Calculated properties

Calculations on CsRbAl2S4 (C2) (-1% uniaxial strain along [010]) with HSE06 yield a theoretical min. direct gap of 4.467 eV.
With r²SCAN, we obtain for IrMoTiZr (F-43m) an elastic shear modulus of 84.4 GPa, a Young modulus of 222 GPa, a Poisson's ratio σ of 0.32, a density of 10.8 g/cm^3, a hydrostatic bulk modulus of 201 GPa and a universal anisotropy index (5G_V/GR + KV/KR − 6) of 0.33.